Calculated properties

crystal, space group, method, result
La3GdO4Cl4, P4mm, r²SCAN+D3, volume of the unit cell 226.0 Å³; number of atoms in the cell 12
Mg2Ni, Fm-3m, PBE, volume of the unit cell (Z = 4) 231.4 Å³; volume per atom 19.28 Å³
WMoS2Te2, "P3m1, trigonal", PET-MAD-S 1.6+D3(BJ) (machine-learned potential), volume of the unit cell (6 atoms) 126.8 Å³
half-Heusler LiGaSi, -, PET-OMAD-S (machine-learned potential), volume of the unit cell (12 atoms) 200.0 Å³
BaAs3, "C2/m, monoclinic", PBEsol, volume of the unit cell 426.1 Å³; number of atoms in the cell 16
Fe5B2P, "I4/mcm, tetragonal", PET-OMat-S (machine-learned potential), volume of the unit cell (32 atoms) 303.5 Å³
γ-InSe, -, LDA, volume of the unit cell (hexagonal axes) 334.4 Å³; number of atoms in the cell 12
GeSeS, "Cc, monoclinic", r2SCAN, volume of the unit cell 1015 Å³; number of formula units Z 12; volume per atom 28.19 Å³
Ti3TlC, "Pm-3m, cubic", PBEsol, volume of the unit cell 74.58 Å³; number of atoms in the cell 5
YbNiP, "P63/mmc, hexagonal", r2SCAN, volume of the unit cell (Z = 2) 100.4 Å³; volume per atom 16.73 Å³
zinc blende AlSb, -, PET-OMAD-S (machine-learned potential), volume of the unit cell 233.2 Å³; number of atoms in the cell 8
Ga3AsP2, P3m1, PBEsol, volume of the unit cell 125.5 Å³; number of formula units Z 1
Zr8Ta3SbO26, "P1, triclinic", r2SCAN, volume of the unit cell 451.1 Å³; number of formula units Z 1
MoFe4, I4/m, EAM (force field), volume of the unit cell (10 atoms) 124.1 Å³
MgSc3Pt2, "P4/mmm, tetragonal", optB88-vdW, volume of the unit cell (6 atoms) 114.9 Å³; volume per atom 19.16 Å³
Bi2PbSnO6, "R-3, rhombohedral", PBEsol, "volume of the unit cell (hexagonal axes, Z = 3) 486.1 Å³"
CaNiGe2, "Cmcm, orthorhombic", r2SCAN, volume of the unit cell 291.4 Å³; number of atoms in the cell 16
MgGa2Te2S2, "R-3m, rhombohedral", r²SCAN+rVV10, volume of the unit cell (hexagonal axes) 544.3 Å³; number of formula units Z 3; volume per atom 25.92 Å³
Ag3CuTl4Te8, "P-4, tetragonal", PET-OMat-S+D3(BJ) (machine-learned potential), volume of the unit cell 538.8 Å³; number of atoms in the cell 16; volume per atom 33.67 Å³
GaP, "C2/m, monoclinic", r2SCAN, volume of the unit cell (8 atoms) 162.9 Å³
Mg2Ir, "I4/mmm, tetragonal", r2SCAN, volume of the unit cell (6 atoms) 99.06 Å³; volume per atom 16.51 Å³
BaReO3, "P63mc, hexagonal", vdW-DF-C09, volume of the unit cell 148.9 Å³; number of atoms in the cell 10
RbTl3Sr8BiNb11O40, Pm, r²SCANh, volume of the unit cell (Z = 1) 937.0 Å³
LaCoC2, "P41, tetragonal", r2SCAN, volume of the unit cell (Z = 4) 215.8 Å³